DFT results

We ran PBEsol+D3(BJ) on CsLiS (cesium lithium sulfide) in #187 and found that its Voigt–Reuss–Hill shear modulus is 18.63 GPa, its E_VRH is 46.41 GPa, its C11 is 56.31 GPa, its C12 is 20.79 GPa and its C13 is 14.78 GPa.